{"compound": "MgInGaO4", "space_group": "R3m", "method": "DFT-r2SCAN", "remark": "signs depend on the cell's orientation", "second-harmonic coefficient (d31) [pm/V]": -1.18, "second-harmonic coefficient (d33) [pm/V]": 1.06, "second-harmonic coefficient (d22) [pm/V]": -0.28}
{"compound": "NaNbO3", "space_group": "R3c", "method": "DFT-r2SCAN", "remark": "signs depend on the cell's orientation", "second-harmonic coefficient (d33) [pm/V]": -19.8, "second-harmonic coefficient (d31) [pm/V]": -10.1, "second-harmonic coefficient (d22) [pm/V]": -3.57}
{"compound": "HfP2S6", "space_group": "Fdd2", "method": "DFT-r2SCAN", "remark": "signs depend on the cell's orientation", "second-harmonic coefficient (d32) [pm/V]": -13.7, "second-harmonic coefficient (d33) [pm/V]": 6.65, "second-harmonic coefficient (d31) [pm/V]": 0.01}
{"compound": "LiInRh₄O₈", "space_group": "F4̄3m", "method": "DFT-r2SCAN", "remark": "signs depend on the cell's orientation", "second-harmonic coefficient (d14) [pm/V]": 17.0}
{"compound": "GaPSeS₃", "space_group": "P1", "method": "DFT-r2SCAN", "remark": "signs depend on the cell's orientation", "second-harmonic coefficient (d14) [pm/V]": -23.0, "second-harmonic coefficient (d32) [pm/V]": 11.7, "second-harmonic coefficient (d31) [pm/V]": -11.5, "second-harmonic coefficient (d11) [pm/V]": -6.02, "second-harmonic coefficient (d23) [pm/V]": -4.67, "second-harmonic coefficient (d13) [pm/V]": -3.35}
{"compound": "Cd2SeS", "space_group": "I-42d", "method": "DFT-r2SCAN", "remark": "signs depend on the cell's orientation", "second-harmonic coefficient (d14) [pm/V]": -22.6}
{"compound": "Ag₂HgSiS₄", "space_group": "Pmn2₁", "method": "DFT-r2SCAN", "remark": "signs depend on the cell's orientation", "second-harmonic coefficient (d33) [pm/V]": 38.2, "second-harmonic coefficient (d31) [pm/V]": -12.9, "second-harmonic coefficient (d32) [pm/V]": -12.3}
{"compound": "Cd₃BeTe₄", "space_group": "P4̄3m", "method": "DFT-r2SCAN", "remark": "signs depend on the cell's orientation", "second-harmonic coefficient (d14) [pm/V]": 42.6}
{"compound": "Mg2CdTe3", "space_group": "Cc", "method": "DFT-r2SCAN", "remark": "signs depend on the cell's orientation", "second-harmonic coefficient (d33) [pm/V]": -25.6, "second-harmonic coefficient (d12) [pm/V]": -17.4, "second-harmonic coefficient (d11) [pm/V]": 17.1, "second-harmonic coefficient (d32) [pm/V]": 12.3, "second-harmonic coefficient (d31) [pm/V]": 12.0, "second-harmonic coefficient (d13) [pm/V]": 0.14}
{"compound": "Sr₂Zn₂O₂TeS", "space_group": "P3m1", "method": "DFT-r2SCAN", "remark": "signs depend on the cell's orientation", "second-harmonic coefficient (d33) [pm/V]": 4.30, "second-harmonic coefficient (d31) [pm/V]": 2.89, "second-harmonic coefficient (d22) [pm/V]": 2.63}
{"compound": "SnTeO4", "space_group": "Pnc2", "method": "DFT-r2SCAN", "remark": "signs depend on the cell's orientation", "second-harmonic coefficient (d33) [pm/V]": 5.86, "second-harmonic coefficient (d32) [pm/V]": -5.51, "second-harmonic coefficient (d31) [pm/V]": 1.56}
{"compound": "CuAl₃Se₅", "space_group": "P1", "method": "DFT-r2SCAN", "remark": "signs depend on the cell's orientation", "second-harmonic coefficient (d16) [pm/V]": 8.59, "second-harmonic coefficient (d14) [pm/V]": -7.27, "second-harmonic coefficient (d13) [pm/V]": 6.74, "second-harmonic coefficient (d12) [pm/V]": -6.43, "second-harmonic coefficient (d22) [pm/V]": -5.31, "second-harmonic coefficient (d32) [pm/V]": -4.44}
{"compound": "AgCuAl2Te4", "space_group": "I-4", "method": "DFT-r2SCAN", "remark": "signs depend on the cell's orientation", "second-harmonic coefficient (d14) [pm/V]": -42.9, "second-harmonic coefficient (d31) [pm/V]": 8.51}
{"compound": "Ag₄CdGe₂S₇", "space_group": "Cc", "method": "DFT-r2SCAN", "remark": "signs depend on the cell's orientation", "second-harmonic coefficient (d11) [pm/V]": 33.4, "second-harmonic coefficient (d31) [pm/V]": 20.9, "second-harmonic coefficient (d33) [pm/V]": -19.1, "second-harmonic coefficient (d12) [pm/V]": -14.1, "second-harmonic coefficient (d13) [pm/V]": 7.14, "second-harmonic coefficient (d32) [pm/V]": -5.94}